Computed values

## K2MgSiS4 in I-42m
HSEsol results
unit cell volume (16 atoms): 364.3 Å³
volume per atom: 22.77 Å³

## NaLuMg6S8 (sodium lutetium magnesium sulfide) in Immm
HSE06 hybrid DFT results
unit cell volume (32 atoms): 588.8 Å³

## MgTiN2 in R-3m
r²SCAN+D3(BJ) results
unit cell volume (hexagonal axes): 115.6 Å³
number of formula units Z: 3
volume per atom: 9.634 Å³

## In3AlP4 in P-4m2
DFT (PBE) results
unit cell volume (8 atoms): 198.7 Å³

## Ru-Pd compound Ru3Pd in P6_3/mmc
r2SCAN meta-GGA results
unit cell volume: 110.3 Å³
number of formula units Z: 2
volume per atom: 13.79 Å³

## Na2PdS2 (sodium palladium sulfide) in Immm
PET-OMat-S+D3(BJ) (machine-learned potential) results
unit cell volume (10 atoms): 189.8 Å³

## NiAs2O4 in P4_2/mbc
r²SCAN+U results
unit cell volume (28 atoms): 385.3 Å³
volume per atom: 13.76 Å³

## rock-salt CdO
MACE-MPA-0 (machine-learned potential) results
unit cell volume (Z = 4): 108.8 Å³
volume per atom: 13.60 Å³